First-principles data

* Pr3Rh4Sn13 in Pm-3n: r²SCAN nearest neighbours (Rh–Sn) 2.68 Å, nearest neighbours (Sn–Sn) 3.00 Å, nearest neighbours (Pr–Sn) 3.43 Å
* Se3Tl3U in P21/m: r2SCAN+rVV10 nearest neighbours (U–Se) 2.88 Å, nearest neighbours (Tl–Se) 3.04 Å
* PdSbYb in Pnma: r²SCAN nearest neighbours (Pd–Sb) 2.68 Å, nearest neighbours (Yb–Pd) 3.15 Å
* BiInPd in Cmcm: r2SCAN+rVV10 nearest neighbours (Pd–In) 2.78 Å, nearest neighbours (Pd–Bi) 2.96 Å
* BaSrPd10 in Pmmm: r²SCAN nearest neighbours (Pd–Pd) 2.68 Å, nearest neighbours (Sr–Pd) 3.12 Å, nearest neighbours (Ba–Pd) 3.18 Å
* CaCrO8P2 in C2/m: r²SCAN nearest neighbours (P–O) 1.50 Å, nearest neighbours (Cr–O) 1.83 Å, nearest neighbours (Ca–O) 2.37 Å
* Fe3In2La5 in I213: r²SCAN nearest neighbours (Fe–In) 2.74 Å, nearest neighbours (La–Fe) 2.91 Å
* Cl6KMgMn in C2/c: r2SCAN+U+rVV10 nearest neighbours (Mn–Cl) 2.32 Å, nearest neighbours (Mg–Cl) 2.41 Å, nearest neighbours (K–Cl) 3.04 Å